Calculated properties

PET-OMat-S (machine-learned potential) predicts that Ru2Al3 (I4/mmm) (-1% uniaxial strain along [100]) has a minimum optical phonon frequency ω<sub>min</sub> at the Γ point (imaginary modes negative) of 142.1 cm⁻¹.
HSE gives cubic Co<sub>2</sub>CuAl (Fm-3m, #225) (using the Rh<sub>2</sub>CuAl cell parameters) (remark: doubtful) a minimum optical phonon frequency ω<sub>min</sub> at the Γ point (imaginary modes negative) of 179.5 cm⁻¹.
GGA-PBEsol predicts that tetragonal Mo<sub>4</sub>CoP (I422, #97) has a minimum optical phonon frequency ω<sub>min</sub> at the Γ point (imaginary modes negative) of 78.55 cm⁻¹, an ab-plane electron-phonon resistivity at 300 K of 105.0 uOhm cm, a phonon contribution to the c-axis resistivity at 300 K of 97.35 uOhm cm, an electron-phonon mass enhancement parameter λ of 0.652 and an electron mean free path at 300 K of 1.795 nm.
WC gives TaPt (P4/mmm) a minimum optical phonon frequency ω<sub>min</sub> at the Γ point (imaginary modes negative) of 118.2 cm⁻¹.
As measured, unstrained BaZrO3 (Pm-3m) has an electronic permittivity of 4. GGA-PBEsol gives BaZrO3 (I4/mcm) (+4.5% shear strain between [110] and [001]) a minimum optical phonon frequency ω<sub>min</sub> at the Γ point (imaginary modes negative) of 43.26 cm⁻¹, a mean high-frequency relative permittivity of 4.957 and a directionally averaged long-wavelength refractive index of 2.227.
r²SCAN gives Mg2Pd3Sb (P-3m1) (+2.4% biaxial strain in the (0001) plane) a minimum optical phonon frequency ω<sub>min</sub> at the Γ point (imaginary modes negative) of 57.92 cm⁻¹.
PET-MAD-S 1.6 (machine-learned potential) predicts that tetragonal AgIn<sub>2</sub>AsTe<sub>2</sub> (I-4m2, #119) has a minimum optical phonon frequency ω<sub>min</sub> at the Γ point (imaginary modes negative) of 30.87 cm⁻¹, an average lattice thermal conductivity at 300 K of 1.945 W/mK, a lattice thermal conductivity κ<sub>⊥</sub> (normal to c) at 300 K of 2.224 W/mK and an average lattice thermal conductivity of the isotopically pure crystal at 300 K of 1.952 W/mK.
rigid-ion Morse (force field) predicts that rhombohedral CuAlSn<sub>2</sub>O<sub>6</sub> (R3, #146) (pressure: 16 GPa) has a minimum optical phonon frequency ω<sub>min</sub> at the Γ point (imaginary modes negative) of 132.4 cm⁻¹.
CHGNet 0.3.0 (machine-learned potential) predicts that CaF2-type nickel disilicide ((110) biaxial strain, ε<sub>∥</sub> = -2.25%, ε<sub>⊥</sub> = 0) has a minimum optical phonon frequency ω<sub>min</sub> at the Γ point (imaginary modes negative) of 191.7 cm⁻¹.
HISS+SOC gives tetragonal VNi (P4/mmm, #123) a minimum optical phonon frequency ω<sub>min</sub> at the Γ point (imaginary modes negative) of 199.8 cm⁻¹.
GGA-PBEsol gives monoclinic Sc<sub>2</sub>Ti<sub>4</sub>O<sub>11</sub> (C2/m, #12) a minimum optical phonon frequency ω<sub>min</sub> at the Γ point (imaginary modes negative) of 107.4 cm⁻¹, a mean high-frequency relative permittivity of 5.757 and a directionally averaged long-wavelength refractive index of 2.399.
r²SCAN predicts that tetragonal Pb<sub>2</sub>AlNbO<sub>6</sub> (I4/m, #87) has a minimum optical phonon frequency ω<sub>min</sub> at the Γ point (imaginary modes negative) of 24.37 cm⁻¹.